When Y$_6$AsBi$_3$Sb$_2$ [C2] is calculated with SevenNet-l3i5 (machine-learned potential), the cell volume V (24 atoms) is 721.8 Å³.

When CaLaIr$_7$ [R$\bar{3}$m] is calculated with PBE, the cell volume V (hexagonal axes) is 979.0 Å³ and the number of atoms in the cell is 54.

We ran r2SCAN on BiMg$_2$VO$_6$ [Pnma] and found that its cell volume V is 528.0 Å³ and its number of formula units Z is 4.

We ran r²SCAN+D3(BJ)-ATM on CaCdZn$_2$S$_4$ [Amm2] and found that its cell volume V is 371.8 Å³ and its number of formula units Z is 2.

When Co$_5$Ir$_3$ [C2/c] is calculated with r2SCAN, the cell volume V is 392.0 Å³, the number of atoms in the cell is 32 and the volume per atom is 12.25 Å³.

We ran r²SCAN+rVV10 on Cu$_2$IBr [I$\bar{4}$2d] and found that its cell volume V is 390.6 Å³ and its number of formula units Z is 4.

When Ba24OsV7O40 [I-4m2] is calculated with r²SCAN+U, the cell volume V (144 atoms) is 2530 Å³.

When half-Heusler lithium zinc arsenide is calculated with PBE+D3(BJ)+U, the cell volume V (12 atoms) is 196.8 Å³ and the volume per atom is 16.40 Å³.

We ran r²SCAN+D3(BJ)-ATM on YAlV$_2$O$_8$ [I$\bar{4}$] and found that its cell volume V (24 atoms) is 251.0 Å³ and its volume per atom is 10.46 Å³.

When Chevrel-phase NaMo$_6$Se$_8$ is calculated with PBEsol, the cell volume V (hexagonal axes) is 911.0 Å³ and the number of formula units Z is 3.

We ran MS-B86bl on Cu$_3$TlS$_6$ [Cmmm] (remark: doubtful: it relaxed to a cell whose proportions differ from the given one's by over 8%) and found that its cell volume V (20 atoms) is 387.5 Å³.

When Sr2AgMg [P21/m] is calculated with PBEsol, the cell volume V is 270.9 Å³ and the number of atoms in the cell is 8.

When YHg$_2$Ga$_2$ [I4/mmm] is calculated with PET-OMat-S (machine-learned potential), the cell volume V is 225.4 Å³, the number of formula units Z is 2 and the volume per atom is 22.54 Å³.

We ran PET-MAD-S 1.6 (machine-learned potential) on Cu2HgPbSSe3 [Cm] and found that its cell volume V is 395.3 Å³, its number of formula units Z is 2 and its volume per atom is 24.71 Å³.

When InAl$_3$O$_6$ [R$\bar{3}$] is calculated with MACE-MPA-0 (machine-learned potential), the cell volume V (hexagonal axes) is 587.4 Å³ and the number of atoms in the cell is 60.

We ran BLYP+D3 on cubic cesium lead iodide and found that its cell volume V (Z = 1) is 254.2 Å³.